When ZnAl4As4Se (R3m, #160) (wavelength: 589) is calculated with HSE06, the refractive index at 589 nm on HSE06's bands is 2.93 and the birefringence at 589 nm on HSE06's bands is 0.020.